Computed values

C3 Hf1 Ta2 (space group C2/m, #12); DFT-PBE; unit-cell volume 278.4 Å³; number of atoms in the cell 24
Ba1 Nb1 O6 Sr1 Ti1 (space group Pmmm, #47); MACE-MPA-0 (machine-learned potential); unit-cell volume 133.7 Å³; number of formula units Z 1
CuAu-ordered CuInTe2 (space group P-4m2); DFT (LDA); unit-cell volume 113.8 Å³; number of formula units Z 1
TiTe (space group P4/nmm); DFT-r2SCAN; unit-cell volume 94.04 Å³; number of atoms in the cell 4
As4 Cd3 Zn3 (space group P4̄2m, #111); PET-OMat-S (machine-learned potential); unit-cell volume 241.8 Å³; number of formula units Z 1; volume per atom 24.18 Å³
Sr4P (space group Pm-3m); r2SCAN+rVV10; unit-cell volume 224.8 Å³; number of atoms in the cell 5
Cd4 N6 Nb1 Ta1 (space group C2, #5); HISS; unit-cell volume (24 atoms) 348.5 Å³
ErNi2ScO5 (space group Pbam); r2SCAN+U; unit-cell volume 385.2 Å³; number of atoms in the cell 36; volume per atom 10.70 Å³